* PdSe2 (space group Pa-3): DFT-r2SCAN unit cell volume (Z = 4) 242.7 Å³
* Pd3Si (space group Pm-3m): DFT-HSE06 cell volume V 56.41 Å³, number of atoms in the cell 4
* Sr (space group Fm-3m): DFT-PBEsol unit-cell volume (4 atoms) 207.3 Å³
* Ga4BAs4Sb (space group R3m): DFT-PBEsol unit cell volume (hexagonal axes) 657.8 Å³, number of atoms in the cell 30
* CrMnGe2 (space group Fm-3m): DFT (LDA) cell volume (Z = 4) 195.6 Å³
* Al2AgCo (space group Fm-3m): DFT-PBEsol unit cell volume 216.0 Å³, number of atoms in the cell 16
* Bi3SbTeSe3S4 (space group Cm): vdW-DF-cx unit cell volume (24 atoms) 633.8 Å³, volume per atom 26.41 Å³
* Al2La6O (space group Fm-3m): r2SCAN+SOC conventional cell volume (Z = 4) 1038 Å³